Calculated properties

compound	space group	theory	result
LiLuO₂	Fd3̄m	HSE06	total magnetic moment 0.00 μB/formula unit
TiO(NO3)2	Cmc21	r²SCAN+rVV10	total spin moment 0.00 μB per formula unit
ZnBe₃Se₄	I4̄2m	HSE06	magnetic moment 0.00 μB per formula unit
Hf₃Ti₂Bi₄	C2/m	r²SCAN	total spin moment 0.00 μB per formula unit